formula & symmetry & case & theory & frequency at 50% cumulative lattice thermal conductivity [cm⁻¹] & frequency at 90% cumulative lattice thermal conductivity [cm⁻¹] \\
\hline
spinel MgMn₂O₄ & I4₁/amd, no. 141 & at a temperature of 600 K & r2SCAN+U & 83 & 304 \\
PdP₂O₆ & Pmna, no. 53 & at a temperature of 600 K & r²SCAN & 73 & 226 \\
PdSeO₃ & C2/m, no. 12 & at a temperature of 600 K & r2SCAN+rVV10 & 51 & 237 \\
tetragonal LaOF & P4/nmm & at 600 K & r²SCAN & 81 & 333 \\
RbNdW₂O₈ & C2/c, no. 15 & at a temperature of 600 K & r²SCAN & 52 & 399 \\
AsSeI & P21/c & at 300 K & r2SCAN+rVV10 & 31 & 71 \\
BaMnRhO₆ & P312, no. 149 & at a temperature of 300 K & r²SCAN & 67 & 274 \\
FrCaBO₃ & P2₁3, no. 198 & at a temperature of 300 K & r²SCAN & 29 & 226 \\
Ba₃In₂(PO₄)₄ & P2₁/c, no. 14 & at a temperature of 600 K & r²SCAN & 39 & 188 \\
MgZnNiF₆ & P3̄1c, no. 163 & at a temperature of 600 K & r2SCAN+U & 71 & 199 \\
BaGa2O3S & Imm2 & at 300 K & r²SCAN & 44 & 222 \\
MgCr₄Se₈ & F4̄3m, no. 216 & at a temperature of 300 K & r²SCAN & 32 & 84 \\
GaPSe2S2 & P1 & at 300 K & r2SCAN+rVV10 & 42 & 81 \\
TiSn3O8 & Immm & at 300 K & r²SCAN & 90 & 216 \\
GeAsTe3 & P21/m & at 300 K & r2SCAN+rVV10 & 28 & 117 \\
Ra₂ScO₃F & I4mm, no. 107 & at a temperature of 300 K & r²SCAN & 41 & 302 \\
PbTi2O5 & Pmmn & at 300 K & r²SCAN & 104 & 509 \\
CsRbVS₃ & C2/m, no. 12 & at a temperature of 300 K & r2SCAN+rVV10 & 28 & 63 \\
CdSbS₂Cl & Pnma, no. 62 & at a temperature of 300 K & r²SCAN & 34 & 142 \\
Sr₂AlNbO₆ & Fm3̄m, no. 225 & at a temperature of 300 K & r²SCAN & 144 & 377 \\
Pd₃B & Pnma, no. 62 & at a temperature of 300 K & r²SCAN & 63 & 150 \\
MgGaAlTe2Se2 & P1 & at 300 K & r2SCAN+rVV10 & 35 & 77 \\
α-Zr₅Si₄ & - & at a temperature of 600 K & r²SCAN & 63 & 102 \\
MoI₃ & P6₃/mcm, no. 193 & at a temperature of 600 K & r2SCAN+U+rVV10 & 28 & 113 \\